Calculated properties

AgInAs2Se6 (space group P-31c) by r2SCAN+rVV10 → 4d orbital population per Ag atom (occupied states) 9.9, occupied Ag 4d band centre relative to the VBM -3.05 eV, 5s orbital population per In atom (occupied states) 1.0, occupied In 5s band centre relative to the VBM -6.14 eV, 5p orbital population per In atom (occupied states) 1.6, 4s orbital population per As atom (occupied states) 1.5
Ca2(SO3)2·H2O (space group Pbcn) by r²SCAN → energy separation between the two highest valence bands 0.00 eV
Y2MgTe4 (space group Fd-3m) by r2SCAN+rVV10 → max. phonon frequency 256 cm-1, highest Γ-point LO phonon wavenumber 256 cm-1, centroid of the phonon DOS 123 cm-1, first-moment Debye temperature 236 K, maximum phonon gap 25 cm-1, ZPE 22.9 meV per atom
BaTaN3 (space group Cmcm) by BEEF-vdW → hole effective mass (harmonic mean over directions) 0.830 m0